DFT results

Crystal, Symmetry, System, Method, Remark, Result
ZnSc2F8, C2/m, -, DFT (r2SCAN), -, volume per atom 12.1 Å³/atom
ZrGeSiN4, Imma, -0.5% biaxial strain in the (001) plane, DFT (PBEsol), -, elastic strain energy 0.735 meV atom⁻¹; average in-plane stress (tensile positive) -2.168 GPa
Ag4Hg3Sn2Se9, P1, -, r2SCAN+rVV10, -, magnetic moment per atom 0.00 Bohr magnetons per atom
CaY₂SnC, "P4/mmm, no. 123", -, DFT (r2SCAN), -, bulk elastic modulus 75 GPa
La₂Pd₂O₅, "P4₂/m, no. 84", (201) surface, DFT (r2SCAN), -, surface energy σ 1.20 J/m²
Ag₂MnAsSe₄, "I-4, no. 82", -, r2SCAN + spin-orbit coupling, -, magnetocrystalline anisotropy K 0.13 MJ/m³; magnetocrystalline anisotropy (MCA) 0.17 meV per magnetic atom; anisotropy field 1.5 T; dimensionless magnetic hardness (κ) 1.80; theoretical (BH)_max 10 kJ/m³; spin magnetisation 0.23 T
Na₂US₃, "C2/m, no. 12", -, MACE-MPA-0+D3(BJ) (machine-learned potential), -, enthalpy of formation -1.46 eV/atom
CaY₄Si₃O₁₃, "P6₃, no. 173", -, DFT (r2SCAN), signs depend on the cell's orientation, d33 (SHG) -0.28 pm/V; d31 (SHG) 0.08 pm/V
CaGeSiO₅, "C2/c, no. 15", vacant Si site (Va_Si), r2SCAN with HSE06 band edges, further charges may be stable, triple donor level (+2/+3) above E_v 0.43 eV; triple donor level (+2/+3) below E_c 5.29 eV; double donor level (+1/+2) above E_v 1.72 eV; double donor level (+1/+2) below E_c 4.00 eV; donor level (0/+1) above E_v 2.33 eV; donor level (0/+1) below E_c 3.39 eV
Ti₅WMn₆, "Cmmm, no. 65", -, DFT (r2SCAN), -, shear modulus of elasticity 60.3 GPa; tensile modulus 161 GPa; Poisson's ratio ν 0.33; density 7.84 g/cm3; modulus of hydrostatic compression 157 GPa; universal anisotropy index A^U 0.88
BiNbSe, "C2/m, no. 12", -, DFT (r2SCAN), -, closest Nb–Se contact distance 2.58 angstrom; closest Bi–Nb contact distance 3.06 angstrom
CaRhAs, "I4/mmm, no. 139", -, DFT (r2SCAN), -, principal component of the electric field gradient at the arsenic site 1.27 ×10²¹ V/m²; arsenic electric field gradient (EFG) asymmetry parameter 0.00; magnitude of e²qQ/h at the As site 9.57 MHz; highest As NQR frequency 4.79 MHz
L12 MgAg₃, "Pm-3m, no. 221", "(110) surface, 2 Ag termination above MgAg", DFT (r2SCAN), -, work function φ 4.18 eV
AgHgGe2O6, C2/c, -, DFT (r2SCAN), -, principal component of the electric field gradient at the silver site 9.32 ×10²¹ V/m²; principal component of the electric field gradient at the germanium site -6.06 ×10²¹ V/m²; germanium electric field gradient (EFG) asymmetry parameter 0.45; magnitude of e²qQ/h at the Ge site 28.7 MHz; highest Ge NQR frequency 4.70 MHz
RuAl(110) bonded to KBr(001) (rock salt type), -, -, r2SCAN+rVV10, -, metal–substrate distance 2.93 angstrom
chalcopyrite AgAlSe₂, -, Al antisite on the Se site (Al_Se), hybrid DFT (HSE06), -, acceptor level (-1/0) above E_v 1.68 eV; acceptor level (-1/0) below E_c 0.63 eV